With PBEsol, we obtain for orthorhombic TaNbN₂ (Imm2) a volume of the conventional unit cell of 85.19 Å³ and a number of formula units Z of 2.